According to r²SCAN, RhTi3 [Pm-3m] has a unit cell volume (4 atoms) of 63.75 Å³.